First-principles data

We ran HISS on Ge<sub>2</sub>Mo<sub>3</sub>Si<sub>4</sub> [C2] and found that its unit-cell volume (Z = 2) is 243.2 Å³.
We ran AM05 on InRbS<sub>2</sub> [R-3m] and found that its conventional cell volume (hexagonal axes, 12 atoms) is 305.3 Å³.